{"formula": "IrSr3LiO6", "sg": "C2/c, monoclinic", "xc": "r2SCAN meta-GGA", "stiffness matrix element C44 [GPa]": 57.3, "stiffness matrix element C55 [GPa]": 62.4, "stiffness matrix element C66 [GPa]": 48.2, "stiffness matrix element C15 [GPa]": 6.3, "stiffness matrix element C25 [GPa]": -14.6, "stiffness matrix element C35 [GPa]": -8.9}
{"formula": "Cu3Au2Al2", "sg": "C2/m", "xc": "r2SCAN meta-GGA", "stiffness matrix element C11 [GPa]": 228, "stiffness matrix element C12 [GPa]": 131, "stiffness matrix element C13 [GPa]": 96.3, "stiffness matrix element C22 [GPa]": 164, "stiffness matrix element C23 [GPa]": 138, "stiffness matrix element C33 [GPa]": 188}
{"formula": "Sn3PO4F3", "sg": "R3, rhombohedral", "xc": "r2SCAN meta-GGA", "stiffness matrix element C11 [GPa]": 32.5, "stiffness matrix element C12 [GPa]": 6.5, "stiffness matrix element C13 [GPa]": 7.2, "stiffness matrix element C33 [GPa]": 62.1, "stiffness matrix element C44 [GPa]": 15.1, "stiffness matrix element C14 [GPa]": 5.0}
{"formula": "Na2Co2(C2O4)3·2H2O", "sg": "P21/c", "xc": "r²SCAN+U+rVV10", "stiffness matrix element C46 [GPa]": 1.5}
{"formula": "Li2VO6P", "sg": "Pna2_1, orthorhombic", "xc": "r2SCAN meta-GGA", "stiffness matrix element C44 [GPa]": 45.3, "stiffness matrix element C55 [GPa]": 45.2, "stiffness matrix element C66 [GPa]": 34.3}
{"formula": "SrLaAgSe2S", "sg": "Cmcm", "xc": "r²SCAN+rVV10", "stiffness matrix element C11 [GPa]": 103, "stiffness matrix element C12 [GPa]": 35.0, "stiffness matrix element C13 [GPa]": 30.0, "stiffness matrix element C22 [GPa]": 76.2, "stiffness matrix element C23 [GPa]": 34.4, "stiffness matrix element C33 [GPa]": 87.9}
{"formula": "IrRh4La2B4", "sg": "Fmmm, orthorhombic", "xc": "r2SCAN meta-GGA", "stiffness matrix element C11 [GPa]": 367, "stiffness matrix element C12 [GPa]": 123, "stiffness matrix element C13 [GPa]": 107, "stiffness matrix element C22 [GPa]": 299, "stiffness matrix element C23 [GPa]": 147, "stiffness matrix element C33 [GPa]": 342}
{"formula": "CaAu4Bi4", "sg": "I4/m", "xc": "r²SCAN+rVV10", "stiffness matrix element C16 [GPa]": 8.5}
{"formula": "TiRhBiO6", "sg": "P312, trigonal", "xc": "r2SCAN meta-GGA", "stiffness matrix element C11 [GPa]": 222, "stiffness matrix element C12 [GPa]": 71.0, "stiffness matrix element C13 [GPa]": 69.7, "stiffness matrix element C33 [GPa]": 143, "stiffness matrix element C44 [GPa]": 92.5, "stiffness matrix element C15 [GPa]": 4.0}
{"formula": "Ag2CuPt5", "sg": "I4/mmm, tetragonal", "xc": "r2SCAN meta-GGA", "stiffness matrix element C11 [GPa]": 253, "stiffness matrix element C12 [GPa]": 189, "stiffness matrix element C13 [GPa]": 165, "stiffness matrix element C33 [GPa]": 248, "stiffness matrix element C44 [GPa]": 69.3, "stiffness matrix element C66 [GPa]": 83.7}
{"formula": "Ni2La3SrO8", "sg": "Amm2, orthorhombic", "xc": "r²SCAN+U", "stiffness matrix element C11 [GPa]": 242, "stiffness matrix element C12 [GPa]": 104, "stiffness matrix element C13 [GPa]": 108, "stiffness matrix element C22 [GPa]": 244, "stiffness matrix element C23 [GPa]": 108, "stiffness matrix element C33 [GPa]": 262}
{"formula": "Mo2La2Ge2C", "sg": "C2/m, monoclinic", "xc": "r2SCAN meta-GGA", "stiffness matrix element C44 [GPa]": 85.0, "stiffness matrix element C55 [GPa]": 47.0, "stiffness matrix element C66 [GPa]": 60.6, "stiffness matrix element C15 [GPa]": 10.1, "stiffness matrix element C25 [GPa]": -7.5, "stiffness matrix element C35 [GPa]": -25.6}
{"formula": "Pt2Fe", "sg": "P-62m, hexagonal", "xc": "r2SCAN meta-GGA", "stiffness matrix element C11 [GPa]": 354, "stiffness matrix element C12 [GPa]": 187, "stiffness matrix element C13 [GPa]": 157, "stiffness matrix element C33 [GPa]": 376, "stiffness matrix element C44 [GPa]": 67.0}
{"formula": "C4H10CaN2O5", "sg": "P-1", "xc": "r²SCAN+rVV10", "stiffness matrix element C24 [GPa]": 7.0, "stiffness matrix element C25 [GPa]": -0.4, "stiffness matrix element C26 [GPa]": 8.5, "stiffness matrix element C34 [GPa]": -1.6, "stiffness matrix element C35 [GPa]": 1.8, "stiffness matrix element C36 [GPa]": 3.5}
{"formula": "C16H12N2O2", "sg": "P-1, triclinic", "xc": "r²SCAN+rVV10", "stiffness matrix element C45 [GPa]": -3.2, "stiffness matrix element C46 [GPa]": 1.4, "stiffness matrix element C56 [GPa]": -4.0}
{"formula": "PdBa2O3", "sg": "Immm, orthorhombic", "xc": "r2SCAN meta-GGA", "stiffness matrix element C44 [GPa]": 45.1, "stiffness matrix element C55 [GPa]": 33.2, "stiffness matrix element C66 [GPa]": 41.3}
{"formula": "Mg3Al14O24", "sg": "Cm", "xc": "r2SCAN meta-GGA", "stiffness matrix element C44 [GPa]": 148, "stiffness matrix element C55 [GPa]": 112, "stiffness matrix element C66 [GPa]": 79.1, "stiffness matrix element C15 [GPa]": -11.8, "stiffness matrix element C25 [GPa]": -33.2, "stiffness matrix element C35 [GPa]": 51.7}
{"formula": "post-aragonite BaCO3", "xc": "r2SCAN meta-GGA", "stiffness matrix element C11 [GPa]": 79.3, "stiffness matrix element C12 [GPa]": 43.3, "stiffness matrix element C13 [GPa]": 28.5, "stiffness matrix element C22 [GPa]": 155, "stiffness matrix element C23 [GPa]": 47.6, "stiffness matrix element C33 [GPa]": 174}
{"formula": "Al2SeS2", "sg": "I4_1md, tetragonal", "xc": "r²SCAN+rVV10", "stiffness matrix element C11 [GPa]": 81.6, "stiffness matrix element C12 [GPa]": 11.9, "stiffness matrix element C13 [GPa]": 15.8, "stiffness matrix element C33 [GPa]": 56.7, "stiffness matrix element C44 [GPa]": 25.1, "stiffness matrix element C66 [GPa]": 13.1}
{"formula": "CuIrSc3", "sg": "Cmcm, orthorhombic", "xc": "r2SCAN meta-GGA", "stiffness matrix element C44 [GPa]": 53.1, "stiffness matrix element C55 [GPa]": 38.7, "stiffness matrix element C66 [GPa]": 52.8}
{"formula": "Ga4CuNi", "sg": "I4/mcm, tetragonal", "xc": "r2SCAN meta-GGA", "stiffness matrix element C11 [GPa]": 148, "stiffness matrix element C12 [GPa]": 89.8, "stiffness matrix element C13 [GPa]": 83.9, "stiffness matrix element C33 [GPa]": 174, "stiffness matrix element C44 [GPa]": 22.5, "stiffness matrix element C66 [GPa]": 36.4}
{"formula": "MoVNb", "sg": "I4mm, tetragonal", "xc": "r2SCAN meta-GGA", "stiffness matrix element C11 [GPa]": 332, "stiffness matrix element C12 [GPa]": 144, "stiffness matrix element C13 [GPa]": 147, "stiffness matrix element C33 [GPa]": 318, "stiffness matrix element C44 [GPa]": 14.9, "stiffness matrix element C66 [GPa]": 15.9}
{"formula": "InBa3P3", "sg": "Pnma, orthorhombic", "xc": "r²SCAN+rVV10", "stiffness matrix element C44 [GPa]": 26.7, "stiffness matrix element C55 [GPa]": 22.5, "stiffness matrix element C66 [GPa]": 19.5}
{"formula": "Mn3CaO6", "sg": "P2_1/c, monoclinic", "xc": "r²SCAN+U", "stiffness matrix element C44 [GPa]": 60.3, "stiffness matrix element C55 [GPa]": 63.7, "stiffness matrix element C66 [GPa]": 68.5, "stiffness matrix element C15 [GPa]": -2.6, "stiffness matrix element C25 [GPa]": -3.0, "stiffness matrix element C35 [GPa]": 1.9}
{"formula": "Al4SrO7", "sg": "Pmn2_1, orthorhombic", "xc": "r2SCAN meta-GGA", "stiffness matrix element C44 [GPa]": 27.4, "stiffness matrix element C55 [GPa]": 36.4, "stiffness matrix element C66 [GPa]": 24.2}
{"formula": "NiSnP2O8", "sg": "P2_1/m, monoclinic", "xc": "r²SCAN+U", "stiffness matrix element C44 [GPa]": 54.9, "stiffness matrix element C55 [GPa]": 49.8, "stiffness matrix element C66 [GPa]": 41.8, "stiffness matrix element C15 [GPa]": 0.2, "stiffness matrix element C25 [GPa]": 0.7, "stiffness matrix element C35 [GPa]": 4.1}
{"formula": "MoTaAs4", "sg": "Cm, monoclinic", "xc": "r2SCAN meta-GGA", "stiffness matrix element C46 [GPa]": 18.4}
{"formula": "Ni6Si2P", "sg": "P-62m, hexagonal", "xc": "r2SCAN meta-GGA", "stiffness matrix element C11 [GPa]": 328, "stiffness matrix element C12 [GPa]": 156, "stiffness matrix element C13 [GPa]": 198, "stiffness matrix element C33 [GPa]": 209, "stiffness matrix element C44 [GPa]": 116}
{"formula": "Ti3LaO7", "sg": "P2_1/m, monoclinic", "xc": "r²SCAN+U", "stiffness matrix element C46 [GPa]": -13.6}
{"formula": "Y4Rh2IrGa", "sg": "P4/mmm", "xc": "r2SCAN meta-GGA", "stiffness matrix element C11 [GPa]": 158, "stiffness matrix element C12 [GPa]": 77.9, "stiffness matrix element C13 [GPa]": 86.1, "stiffness matrix element C33 [GPa]": 146, "stiffness matrix element C44 [GPa]": 42.8, "stiffness matrix element C66 [GPa]": 26.8}
{"formula": "InZn2Rh4Fe", "sg": "P4/mmm, tetragonal", "xc": "r2SCAN meta-GGA", "stiffness matrix element C11 [GPa]": 321, "stiffness matrix element C12 [GPa]": 102, "stiffness matrix element C13 [GPa]": 157, "stiffness matrix element C33 [GPa]": 268, "stiffness matrix element C44 [GPa]": 111, "stiffness matrix element C66 [GPa]": 59.5}
{"formula": "CuSr2GeSi2", "sg": "Fmmm, orthorhombic", "xc": "r2SCAN meta-GGA", "stiffness matrix element C44 [GPa]": 39.3, "stiffness matrix element C55 [GPa]": 64.9, "stiffness matrix element C66 [GPa]": 39.0}